DFT results

Y2(CN2)3 (yttrium carbodiimide) [C2/m], conduction electrons | r²SCAN with spin–orbit coupling | S (600 K, doping 1e+18 cm⁻³) -653 uV/K | S (600 K, doping 1e+19 cm⁻³) -455 uV/K | S (600 K, doping 1e+20 cm⁻³) -256 uV/K | S (600 K, doping 1e+21 cm⁻³) -70 uV/K
AlKH4P4O14 [P-1], hole-type charge carriers | HSE06 with spin–orbit coupling | S (600 K, doping 1e+18 cm⁻³) 781 uV/K | S (600 K, doping 1e+19 cm⁻³) 582 uV/K | S (600 K, doping 1e+20 cm⁻³) 384 uV/K | S (600 K, doping 1e+21 cm⁻³) 182 uV/K
LaCaON [P4/mmm], hole-type charge carriers | HSE06 with spin–orbit coupling | S (600 K, doping 1e+18 cm⁻³) 568 uV/K | S (600 K, doping 1e+19 cm⁻³) 373 uV/K | S (600 K, doping 1e+20 cm⁻³) 197 uV/K | S (600 K, doping 1e+21 cm⁻³) 89 uV/K
KAlB4H16 [Fddd], hole-type charge carriers | r²SCAN with spin–orbit coupling | S (600 K, doping 1e+18 cm⁻³) 782 uV/K | S (600 K, doping 1e+19 cm⁻³) 584 uV/K | S (600 K, doping 1e+20 cm⁻³) 386 uV/K | S (600 K, doping 1e+21 cm⁻³) 192 uV/K
KYS2 [R-3m], holes | HSE06 with spin–orbit coupling | S (600 K, doping 1e+18 cm⁻³) 640 uV/K | S (600 K, doping 1e+19 cm⁻³) 442 uV/K | S (600 K, doping 1e+20 cm⁻³) 255 uV/K | S (600 K, doping 1e+21 cm⁻³) 104 uV/K
Al4(P2S6)3 [C2], electrons | r²SCAN with spin–orbit coupling | S (600 K, doping 1e+18 cm⁻³) -648 uV/K | S (600 K, doping 1e+19 cm⁻³) -450 uV/K | S (600 K, doping 1e+20 cm⁻³) -257 uV/K | S (600 K, doping 1e+21 cm⁻³) -89 uV/K
SnHgCu2Te3S [Cm], conduction electrons | HSE06 with spin–orbit coupling | S (600 K, doping 1e+18 cm⁻³) -230 uV/K | S (600 K, doping 1e+19 cm⁻³) -200 uV/K | S (600 K, doping 1e+20 cm⁻³) -78 uV/K
marcasite-type ruthenium diphosphide, hole-type charge carriers | r²SCAN with spin–orbit coupling (remark: The undoped crystal's own electrons and holes change the coefficient by 10 μV/K or more up to 10¹⁸ per cm³ at 600 K and up to 10¹⁹ at 900 K, and the second set's often at heavier doping and lower temperature too. Those values hang on the gap, and on giving electrons and holes the same relaxation time. r2SCAN usually makes a gap too narrow. HSE06 gives these bands a gap of 1.05 eV) | S (600 K, doping 1e+18 cm⁻³) 582 uV/K | S (600 K, doping 1e+19 cm⁻³) 442 uV/K | S (600 K, doping 1e+20 cm⁻³) 257 uV/K | S (600 K, doping 1e+21 cm⁻³) 126 uV/K
Ba2ZnAs2 [Ibam], holes | r²SCAN with spin–orbit coupling (remark: The undoped crystal's own electrons and holes change the coefficient by 10 μV/K or more up to 10¹⁹ per cm³ at 900 K, and the second set's often at heavier doping and lower temperature too. Those values hang on the gap, and on giving electrons and holes the same relaxation time. r2SCAN usually makes a gap too narrow. HSE06 gives these bands a gap of 1.11 eV) | S (600 K, doping 1e+18 cm⁻³) 700 uV/K | S (600 K, doping 1e+19 cm⁻³) 503 uV/K | S (600 K, doping 1e+20 cm⁻³) 306 uV/K | S (600 K, doping 1e+21 cm⁻³) 113 uV/K
Mg3TiO8B2 [Pmc21], hole-type charge carriers | r²SCAN with spin–orbit coupling (remark: The holes are so heavy that they may hop rather than move in bands, which the calculation assumes) | S (600 K, doping 1e+18 cm⁻³) 838 uV/K | S (600 K, doping 1e+19 cm⁻³) 640 uV/K | S (600 K, doping 1e+20 cm⁻³) 442 uV/K | S (600 K, doping 1e+21 cm⁻³) 241 uV/K
C11H9CuIN3O [P-1], holes | r²SCAN with spin–orbit coupling (remark: The undoped crystal's own electrons and holes change the coefficient by 10 μV/K or more up to 10¹⁹ per cm³ at 900 K, and the second set's often at heavier doping and lower temperature too. Those values, of which some even have their sign reversed, hang on the gap, and on giving electrons and holes the same relaxation time. r2SCAN usually makes a gap too narrow. HSE06 gives these bands a gap of 2.62 eV; The holes are so heavy that they may hop rather than move in bands, which the calculation assumes) | S (600 K, doping 1e+19 cm⁻³) 515 uV/K | S (600 K, doping 1e+20 cm⁻³) 315 uV/K
B3 beryllium selenide, conduction electrons | r²SCAN with spin–orbit coupling | S (600 K, doping 1e+18 cm⁻³) -558 uV/K | S (600 K, doping 1e+19 cm⁻³) -361 uV/K | S (600 K, doping 1e+20 cm⁻³) -176 uV/K | S (600 K, doping 1e+21 cm⁻³) -52 uV/K